DFT results

Formula & Symmetry & Theory & Result \\
\hline
Sc4AlN5 & C2/m & PET-OMAD-S (machine-learned potential) & volume of the conventional unit cell 211.2 Å³; number of atoms in the cell 20 \\
Ca2SiB7 & Pnma & r2SCAN & unit cell volume (Z = 4) 462.0 Å³; volume per atom 11.55 Å³ \\
PbSnBi2 & R-3m & r2SCAN & cell volume (hexagonal axes, Z = 3) 391.2 Å³; volume per atom 32.60 Å³ \\
BaNiSn2 & R-3m & r²SCAN+rVV10 & cell volume (hexagonal axes, Z = 3) 320.3 Å³; volume per atom 26.70 Å³ \\
Dy4Te3S4 & C2/m & r2SCAN & conventional cell volume (Z = 2) 609.4 Å³ \\
Ga2PSb & Pmn21 & SevenNet-l3i5 (machine-learned potential) & unit cell volume 198.6 Å³; number of formula units Z 2 \\
ordered BaSi0.5Ge0.5 & Amm2 & PBEsol & unit-cell volume 246.2 Å³; number of atoms in the cell 8; volume per atom 30.78 Å³ \\
Cu3PS4 & I-42m & r2SCAN & volume of the conventional unit cell 274.6 Å³; number of formula units Z 2 \\
B27 FeB & - & vdW-DF2 & volume of the conventional unit cell (Z = 4) 66.72 Å³; volume per atom 8.340 Å³ \\
stannite Cu2MnSnS4 & I-42m & PBE & volume of the conventional unit cell 331.1 Å³; number of atoms in the cell 16; volume per atom 20.69 Å³ \\
Ce3InO & Pm-3m & PBEsol & unit cell volume 111.4 Å³; number of atoms in the cell 5 \\
Ti4GaC3 & P63/mmc & r2SCAN & conventional cell volume 191.0 Å³; number of atoms in the cell 16 \\
Zr2Ni8AgGa & R3m & SevenNet-l3i5 (machine-learned potential) & cell volume V (hexagonal axes, 36 atoms) 475.7 Å³; volume per atom 13.21 Å³ \\
ordered Mg0.75Zn0.25Se & R-3m & PET-OMat-S (machine-learned potential) & conventional cell volume (hexagonal axes, 24 atoms) 493.2 Å³ \\
zinc-blende BAs & - & PBEsol & volume of the unit cell (8 atoms) 108.8 Å³ \\
Nb4InB2P & P-6m2 & LDA & volume of the unit cell (8 atoms) 118.4 Å³; volume per atom 14.80 Å³ \\
PdPtS2 & R-3 & HSE06 & cell volume (hexagonal axes, 36 atoms) 814.3 Å³ \\
CsNaThTe3 & P21/m & r²SCAN+rVV10 & unit cell volume 491.4 Å³; number of atoms in the cell 12 \\
ordered In0.8Ga0.2N & R-3m & PBE & volume of the unit cell (hexagonal axes, 30 atoms) 372.3 Å³; volume per atom 12.41 Å³ \\
Be4CdTe5 & I-4m2 & PET-OMat-S (machine-learned potential) & cell volume 502.4 Å³; number of atoms in the cell 20 \\
Co2RhGa4 & I4/mmm & r2SCAN & cell volume V (Z = 2) 193.3 Å³; volume per atom 13.81 Å³ \\
BaSeS & P21/m & HSE06+D3 & conventional cell volume 183.0 Å³; number of formula units Z 2 \\
ThCr2Si2-type ScCo2Si2 & - & SCAN & unit cell volume 132.5 Å³; number of formula units Z 2 \\
Hf2ZrGeO8 & C222 & LDA & unit cell volume (24 atoms) 306.6 Å³ \\
TaRu2Zn & Fm-3m & r2SCAN & unit-cell volume (16 atoms) 231.7 Å³ \\
Sc2Zr & C2/m & r2SCAN & cell volume (12 atoms) 291.4 Å³; volume per atom 24.28 Å³ \\
Ca3PbMo2O10 & Pmm2 & rev-vdW-DF2 & unit cell volume 277.3 Å³; number of atoms in the cell 16 \\
Co5Pd & P-3m1 & HSE06 & cell volume V (6 atoms) 74.38 Å³; volume per atom 12.40 Å³ \\
ZrPd6Al & P4/mmm & r2SCAN & unit cell volume (Z = 1) 122.0 Å³ \\
ordered AlSb0.25P0.75 & P-43m & PBE & unit cell volume 186.4 Å³; number of atoms in the cell 8 \\
tetragonal TlSe & I4/mcm & LDA & unit-cell volume (16 atoms) 415.7 Å³ \\
HgNiSe2 & I212121 & r²SCAN+rVV10 & cell volume 376.2 Å³; number of atoms in the cell 16; volume per atom 23.51 Å³ \\